Simulation summary

1. NiSi₂ [Pnnm, No. 58]: r2SCAN lowest optical phonon at the zone centre (negative if imaginary) 37.14 cm⁻¹
2. RuGe [P6/mmm, No. 191], lattice fixed to that of FeGe: HSE06 lowest optical phonon at the zone centre (negative if imaginary) -111.3 cm⁻¹
3. Gd₂N [R3̄m, No. 166]: HSE06 lowest optical phonon at the zone centre (negative if imaginary) 93.35 cm⁻¹
4. HfFeIrAl [F4̄3m, No. 216], lattice fixed to that of HfFeIrIn: MACE-MPA-0 (machine-learned potential) lowest optical phonon at the zone centre (negative if imaginary) 120.1 cm⁻¹